First-principles data

Q: What does hybrid DFT (HSE06) give for SnGaAg2Sr in Imm2, #44?
A: The volume of the conventional unit cell (10 atoms) is 239.2 Å³.

Task: estimate the rVV10 result for TiTe2Se in P21/m, #11.
Answer: unit cell volume (8 atoms) 207.0 Å³

Task: estimate the PET-OMAD-S (machine-learned potential) result for Zn2SnGeN4 in Pmn21.
Answer: unit cell volume (16 atoms) 196.9 Å³

Q: What does hybrid DFT (HSE06) give for CuZn2Pd5 in I4/mmm, #139?
A: The cell volume V (16 atoms) is 228.4 Å³ and the volume per atom is 14.28 Å³.

Q: What does DFT (PBE) give for stannite Cu2CdSnSe4 in I-42m?
A: The cell volume (16 atoms) is 406.1 Å³.

Q: What does SevenNet-0 (machine-learned potential) give for HfZr2GeO8 in Amm2?
A: The volume of the unit cell is 275.7 Å³ and the number of formula units Z is 2.

Task: estimate the DFT (r2SCAN) result for In3K2RbF12 in R-3m, #166.
Answer: unit cell volume (hexagonal axes) 1001 Å³ and number of atoms in the cell 54

Q: What does DFT (PBEsol) give for MoNi in P4/mmm, #123?
A: The cell volume V is 25.46 Å³ and the number of formula units Z is 1.

Task: estimate the PBE+D3(BJ) result for InTe in R3m, #160.
Answer: cell volume V (hexagonal axes, Z = 6) 422.0 Å³

Q: What does hybrid DFT (HSE06) give for Ra3BaF8 in Pm-3m, #221?
A: The unit-cell volume is 256.3 Å³ and the number of formula units Z is 1.

Q: What does DFT (r2SCAN) give for Pd3Te8 in R-3?
A: The unit cell volume (hexagonal axes) is 844.0 Å³ and the number of formula units Z is 3.

Task: estimate the rSCAN result for InAu in P4/mmm, #123.
Answer: volume of the conventional unit cell 41.37 Å³ and number of atoms in the cell 2

Task: estimate the DFT (PBEsol) result for HfGe2N4 in R3m, #160.
Answer: volume of the unit cell (hexagonal axes, 42 atoms) 468.9 Å³

Q: What does DFT (r2SCAN) give for SnAg2BaS2Se2 in C2, #5?
A: The cell volume V (16 atoms) is 431.8 Å³.

Q: What does DFT (PBEsol) give for Tl2In3Br3I2 in C2/m?
A: The unit-cell volume is 734.0 Å³, the number of formula units Z is 2 and the volume per atom is 36.70 Å³.

Task: estimate the LAK result for SnHfSi2O8 in I-4m2, #119.
Answer: conventional cell volume 257.9 Å³, number of atoms in the cell 24 and volume per atom 10.75 Å³

Task: estimate the rigid-ion Morse (force field) result for TiSrO3 in P63/mmc, #194.
Answer: volume of the conventional unit cell 377.3 Å³, number of formula units Z 6 and volume per atom 12.58 Å³

Task: estimate the r2SCAN+rVV10 result for LaGeS3 in P21/c.
Answer: cell volume 472.6 Å³ and number of atoms in the cell 20

Task: estimate the DFT (r2SCAN) result for Mg5SiSb2 in I-4m2.
Answer: volume of the unit cell (Z = 2) 419.7 Å³ and volume per atom 26.23 Å³

Q: What does r2SCAN+rVV10 give for RuOsTe4 in P21/c?
A: The volume of the unit cell (Z = 2) is 264.4 Å³.

Task: estimate the optB86b-vdW result for BS in P63/mmc, #194.
Answer: unit cell volume (8 atoms) 109.6 Å³ and volume per atom 13.70 Å³

Task: estimate the DFT (PBE) result for AuFeSeI in I212121, #24.
Answer: unit cell volume (Z = 4) 459.5 Å³

Q: What does DFT (PBE) give for Nb3TaN4 in Pm-3m?
A: The cell volume V (8 atoms) is 86.26 Å³ and the volume per atom is 10.78 Å³.

Q: What does DFT (PBE) give for CuIrZr2 in Fm-3m, #225?
A: The cell volume V is 285.3 Å³ and the number of atoms in the cell is 16.

Task: estimate the DFT (r2SCAN) result for hexagonal perovskite CuCsCl3 in P6122, #178.
Answer: conventional cell volume (Z = 6) 833.7 Å³ and volume per atom 27.79 Å³

Task: estimate the DFT (r2SCAN) result for Al3Ni2Si in P-3m1, #164.
Answer: volume of the conventional unit cell (12 atoms) 190.1 Å³

Q: What does BEEF-vdW give for AlBrI2 in Cm?
A: The conventional cell volume is 351.6 Å³, the number of atoms in the cell is 8 and the volume per atom is 43.95 Å³.

Task: estimate the DFT (r2SCAN) result for Sb3GaAs4 in R3m.
Answer: volume of the conventional unit cell (hexagonal axes, Z = 3) 814.8 Å³

Q: What does revPBE give for PbAg2Si in P63/mmc, #194?
A: The cell volume V (8 atoms) is 188.4 Å³ and the volume per atom is 23.55 Å³.

Task: estimate the DFT (PBEsol) result for Ga3In3P2As4 in P3m1, #156.
Answer: unit cell volume (Z = 1) 294.1 Å³

Task: estimate the DFT (r2SCAN) result for Pb2HgPt2Y2 in P-4m2, #115.
Answer: conventional cell volume 164.8 Å³, number of formula units Z 1 and volume per atom 23.54 Å³

Q: What does DFT (r2SCAN) give for Ir2TaTi3 in P4/mmm, #123?
A: The cell volume is 93.72 Å³ and the number of formula units Z is 1.